| Compound | Symmetry | Method | Result |
|---|---|---|---|
| C34H42Cl2N2 | P-1 | r2SCAN+rVV10 | principal EFG component V$_{zz}$ at the N site -10.6 ×10²¹ V/m²; N-site field-gradient asymmetry parameter 0.18; absolute value of the nuclear quadrupole coupling constant of nitrogen 5.22 MHz; highest N NQR frequency 4.15 MHz; principal EFG component V$_{zz}$ at the Cl site 34.7 ×10²¹ V/m²; Cl-site field-gradient asymmetry parameter 0.11 |
| Ba$_{5}$In$_{3}$Ga$_{2}$Sn | P$\bar{6}$m2 | DFT (r2SCAN) | principal EFG component V$_{zz}$ at the In site -6.95 ×10²¹ V/m²; In-site field-gradient asymmetry parameter 0.66; absolute value of the nuclear quadrupole coupling constant of indium 130 MHz; highest In NQR frequency 20.9 MHz; principal EFG component V$_{zz}$ at the Ga site -1.89 ×10²¹ V/m²; Ga-site field-gradient asymmetry parameter 0.00 |
| Y$_{3}$CuGa$_{3}$Si$_{2}$ | P$\bar{6}$2m | DFT (r2SCAN) | principal EFG component V$_{zz}$ at the Ga site -4.02 ×10²¹ V/m²; Ga-site field-gradient asymmetry parameter 0.56; absolute value of the nuclear quadrupole coupling constant of gallium 16.6 MHz; highest Ga NQR frequency 8.74 MHz; principal EFG component V$_{zz}$ at the Si site -4.35 ×10²¹ V/m²; Si-site field-gradient asymmetry parameter 0.00 |
| Ag$_{3}$InHfTe$_{4}$ | P$\bar{4}$3m | r2SCAN+rVV10 | principal EFG component V$_{zz}$ at the Ag site -2.82 ×10²¹ V/m²; Ag-site field-gradient asymmetry parameter 0.00; principal EFG component V$_{zz}$ at the In site 0.00 ×10²¹ V/m²; principal EFG component V$_{zz}$ at the Hf site 0.00 ×10²¹ V/m²; principal EFG component V$_{zz}$ at the Te site -8.30 ×10²¹ V/m²; Te-site field-gradient asymmetry parameter 0.00 |
| La$_{2}$ZrPt$_{3}$Ge$_{4}$ | P$\bar{4}$m2 | DFT (r2SCAN) | principal EFG component V$_{zz}$ at the La site 4.71 ×10²¹ V/m²; La-site field-gradient asymmetry parameter 0.62; absolute value of the nuclear quadrupole coupling constant of lanthanum 23.5 MHz; highest La NQR frequency 4.83 MHz; principal EFG component V$_{zz}$ at the Zr site 1.50 ×10²¹ V/m²; Zr-site field-gradient asymmetry parameter 0.00 |
| delafossite AgCrO$_{2}$ | - | r2SCAN+U | principal EFG component V$_{zz}$ at the Ag site -17.4 ×10²¹ V/m²; Ag-site field-gradient asymmetry parameter 0.00; principal EFG component V$_{zz}$ at the Cr site 2.20 ×10²¹ V/m²; Cr-site field-gradient asymmetry parameter 0.00; absolute value of the nuclear quadrupole coupling constant of chromium 7.97 MHz; highest Cr NQR frequency 3.98 MHz |
| La3AlGe | C2/m | DFT (r2SCAN) | principal EFG component V$_{zz}$ at the Al site -0.77 ×10²¹ V/m²; Al-site field-gradient asymmetry parameter 0.76; absolute value of the nuclear quadrupole coupling constant of aluminum 2.75 MHz; highest Al NQR frequency 0.756 MHz; principal EFG component V$_{zz}$ at the Ge site -2.69 ×10²¹ V/m²; Ge-site field-gradient asymmetry parameter 0.25 |
| ordered Cs$_{0.5}$K$_{0.5}$Cl$_{3}$ | P2/m | r2SCAN+rVV10 | principal EFG component V$_{zz}$ at the Cs site 4.20 ×10²¹ V/m²; Cs-site field-gradient asymmetry parameter 0.12; absolute value of the nuclear quadrupole coupling constant of cesium 0.348 MHz; highest Cs NQR frequency 0.075 MHz; principal EFG component V$_{zz}$ at the K site 1.12 ×10²¹ V/m²; K-site field-gradient asymmetry parameter 0.20 |
| MgZn2Al3 | Immm | DFT (r2SCAN) | principal EFG component V$_{zz}$ at the Mg site -0.21 ×10²¹ V/m²; Mg-site field-gradient asymmetry parameter 0.99; absolute value of the nuclear quadrupole coupling constant of magnesium 1.03 MHz; highest Mg NQR frequency 0.274 MHz |
| CaPdAs | Pnma | DFT (r2SCAN) | principal EFG component V$_{zz}$ at the Ca site 0.52 ×10²¹ V/m²; Ca-site field-gradient asymmetry parameter 0.04; absolute value of the nuclear quadrupole coupling constant of calcium 0.509 MHz; highest Ca NQR frequency 0.109 MHz; principal EFG component V$_{zz}$ at the As site 7.13 ×10²¹ V/m²; As-site field-gradient asymmetry parameter 0.35 |
| Sr$_{2}$BeUS$_{5}$ | Cmc2$_{1}$ | DFT (r2SCAN) | principal EFG component V$_{zz}$ at the Be site -0.42 ×10²¹ V/m²; Be-site field-gradient asymmetry parameter 0.23; absolute value of the nuclear quadrupole coupling constant of beryllium 0.543 MHz; highest Be NQR frequency 0.274 MHz |
| CaSiTeO$_{6}$ | P312 | DFT (r2SCAN) | principal EFG component V$_{zz}$ at the Te site 3.93 ×10²¹ V/m²; Te-site field-gradient asymmetry parameter 0.00; principal EFG component V$_{zz}$ at the O site 9.98 ×10²¹ V/m²; O-site field-gradient asymmetry parameter 0.78; absolute value of the nuclear quadrupole coupling constant of oxygen 6.18 MHz; highest O NQR frequency 1.69 MHz |
| SrSbO$_{2}$F | P2$_{1}$/m | DFT (r2SCAN) | principal EFG component V$_{zz}$ at the Sr site 7.48 ×10²¹ V/m²; Sr-site field-gradient asymmetry parameter 0.24; absolute value of the nuclear quadrupole coupling constant of strontium 55.2 MHz; highest Sr NQR frequency 9.16 MHz; principal EFG component V$_{zz}$ at the Sb site -40.7 ×10²¹ V/m²; Sb-site field-gradient asymmetry parameter 0.48 |
| La$_{3}$Au$_{4}$Zn$_{2}$ | C2/m | DFT (r2SCAN) | principal EFG component V$_{zz}$ at the Zn site 10.1 ×10²¹ V/m²; Zn-site field-gradient asymmetry parameter 0.02; absolute value of the nuclear quadrupole coupling constant of zinc 29.9 MHz; highest Zn NQR frequency 8.96 MHz |
| Rb2CoV2O7 | P-421m | r2SCAN+U | principal EFG component V$_{zz}$ at the Rb site 2.27 ×10²¹ V/m²; Rb-site field-gradient asymmetry parameter 0.55; absolute value of the nuclear quadrupole coupling constant of rubidium 7.34 MHz; highest Rb NQR frequency 3.85 MHz; principal EFG component V$_{zz}$ at the Co site 6.11 ×10²¹ V/m²; Co-site field-gradient asymmetry parameter 0.00 |
| Rb$_{2}$TlLaBr$_{6}$ | P2$_{1}$/c | r2SCAN+rVV10 | principal EFG component V$_{zz}$ at the La site -1.50 ×10²¹ V/m²; La-site field-gradient asymmetry parameter 0.83; absolute value of the nuclear quadrupole coupling constant of lanthanum 7.46 MHz; highest La NQR frequency 1.48 MHz |
| Hf3Co2NiGa3 | P-62m | DFT (r2SCAN) | principal EFG component V$_{zz}$ at the Hf site 13.1 ×10²¹ V/m²; Hf-site field-gradient asymmetry parameter 0.21; absolute value of the nuclear quadrupole coupling constant of hafnium 1066 MHz; highest Hf NQR frequency 227 MHz; principal EFG component V$_{zz}$ at the Co site 9.06 ×10²¹ V/m²; Co-site field-gradient asymmetry parameter 0.00 |
| Y$_{2}$IrGe$_{2}$ | P4/mbm | DFT (r2SCAN) | principal EFG component V$_{zz}$ at the Y site -0.91 ×10²¹ V/m²; principal EFG component V$_{zz}$ at the Ge site 8.19 ×10²¹ V/m²; Ge-site field-gradient asymmetry parameter 0.98; absolute value of the nuclear quadrupole coupling constant of germanium 38.8 MHz; highest Ge NQR frequency 5.94 MHz |
| Tl$_{2}$CdSiTe$_{4}$ | I$\bar{4}$2m | r2SCAN+rVV10 | principal EFG component V$_{zz}$ at the Tl site -8.12 ×10²¹ V/m²; Tl-site field-gradient asymmetry parameter 0.19; principal EFG component V$_{zz}$ at the Cd site -3.70 ×10²¹ V/m²; Cd-site field-gradient asymmetry parameter 0.00; principal EFG component V$_{zz}$ at the Si site 0.079 ×10²¹ V/m²; Si-site field-gradient asymmetry parameter 0.00 |
| trigonal Cu₂CeP₂ | P-3m1 | DFT (r2SCAN) | principal EFG component V$_{zz}$ at the Cu site 1.22 ×10²¹ V/m²; Cu-site field-gradient asymmetry parameter 0.00; absolute value of the nuclear quadrupole coupling constant of copper 6.49 MHz; highest Cu NQR frequency 3.25 MHz; principal EFG component V$_{zz}$ at the P site 0.173 ×10²¹ V/m²; P-site field-gradient asymmetry parameter 0.00 |
| CaY$_{4}$Al$_{5}$ | P4/mmm | DFT (r2SCAN) | principal EFG component V$_{zz}$ at the Ca site -0.50 ×10²¹ V/m²; Ca-site field-gradient asymmetry parameter 0.00; absolute value of the nuclear quadrupole coupling constant of calcium 0.492 MHz; highest Ca NQR frequency 0.105 MHz |
| Cs$_{8}$Ag$_{2}$HgO | P$\bar{1}$ | DFT (r2SCAN) | principal EFG component V$_{zz}$ at the Ag site -6.19 ×10²¹ V/m²; Ag-site field-gradient asymmetry parameter 0.33 |
| HfZrCoAs | P2$_{1}$/m | DFT (r2SCAN) | principal EFG component V$_{zz}$ at the Hf site -9.67 ×10²¹ V/m²; Hf-site field-gradient asymmetry parameter 0.41; absolute value of the nuclear quadrupole coupling constant of hafnium 788 MHz; highest Hf NQR frequency 166 MHz; principal EFG component V$_{zz}$ at the Zr site 2.62 ×10²¹ V/m²; Zr-site field-gradient asymmetry parameter 0.65 |
| Y$_{3}$NiCu$_{3}$ | C2/m | DFT (r2SCAN) | principal EFG component V$_{zz}$ at the Ni site -4.14 ×10²¹ V/m²; Ni-site field-gradient asymmetry parameter 0.72; absolute value of the nuclear quadrupole coupling constant of nickel 16.2 MHz; highest Ni NQR frequency 8.79 MHz |
| Cu$_{3}$Au$_{8}$Ga$_{2}$ | P2/m | DFT (r2SCAN) | principal EFG component V$_{zz}$ at the Ga site -2.51 ×10²¹ V/m²; Ga-site field-gradient asymmetry parameter 0.63; absolute value of the nuclear quadrupole coupling constant of gallium 10.4 MHz; highest Ga NQR frequency 5.52 MHz |
| Dy8CoGa3 | P63mc | DFT (r2SCAN) | principal EFG component V$_{zz}$ at the Co site 1.85 ×10²¹ V/m²; Co-site field-gradient asymmetry parameter 0.00; absolute value of the nuclear quadrupole coupling constant of cobalt 18.7 MHz; highest Co NQR frequency 4.02 MHz; principal EFG component V$_{zz}$ at the Ga site 3.44 ×10²¹ V/m²; Ga-site field-gradient asymmetry parameter 0.69 |
| La4O4SeS2 | Amm2 | DFT (r2SCAN) | principal EFG component V$_{zz}$ at the Se site 5.44 ×10²¹ V/m²; Se-site field-gradient asymmetry parameter 0.86; principal EFG component V$_{zz}$ at the S site 24.5 ×10²¹ V/m²; S-site field-gradient asymmetry parameter 0.03; absolute value of the nuclear quadrupole coupling constant of sulfur 41.2 MHz; highest S NQR frequency 20.6 MHz |
| Mg$_{5}$InAl | C2/c | DFT (r2SCAN) | principal EFG component V$_{zz}$ at the In site 13.9 ×10²¹ V/m²; In-site field-gradient asymmetry parameter 0.36; absolute value of the nuclear quadrupole coupling constant of indium 259 MHz; highest In NQR frequency 42.8 MHz; principal EFG component V$_{zz}$ at the Al site 2.82 ×10²¹ V/m²; Al-site field-gradient asymmetry parameter 0.20 |
| Fe$_{2}$TiGe | P4/mmm | DFT (r2SCAN) | principal EFG component V$_{zz}$ at the Ge site 8.01 ×10²¹ V/m²; Ge-site field-gradient asymmetry parameter 0.00; absolute value of the nuclear quadrupole coupling constant of germanium 38.0 MHz; highest Ge NQR frequency 6.33 MHz |
| LaRh2O5 | Pnma | DFT (r2SCAN) | principal EFG component V$_{zz}$ at the La site 8.19 ×10²¹ V/m²; La-site field-gradient asymmetry parameter 0.70; absolute value of the nuclear quadrupole coupling constant of lanthanum 40.8 MHz; highest La NQR frequency 8.29 MHz; principal EFG component V$_{zz}$ at the Rh site -4.23 ×10²¹ V/m²; Rh-site field-gradient asymmetry parameter 0.72 |
| MgAg$_{6}$In | P4/mmm | DFT (r2SCAN) | principal EFG component V$_{zz}$ at the Mg site -0.45 ×10²¹ V/m²; Mg-site field-gradient asymmetry parameter 0.00; absolute value of the nuclear quadrupole coupling constant of magnesium 2.14 MHz; highest Mg NQR frequency 0.643 MHz; principal EFG component V$_{zz}$ at the In site 2.56 ×10²¹ V/m²; In-site field-gradient asymmetry parameter 0.00 |
| CrMnCo$_{4}$ | C2/m | DFT (r2SCAN) | principal EFG component V$_{zz}$ at the Cr site 1.36 ×10²¹ V/m²; Cr-site field-gradient asymmetry parameter 0.13; absolute value of the nuclear quadrupole coupling constant of chromium 4.93 MHz; highest Cr NQR frequency 2.47 MHz; principal EFG component V$_{zz}$ at the Mn site 3.72 ×10²¹ V/m²; Mn-site field-gradient asymmetry parameter 0.21 |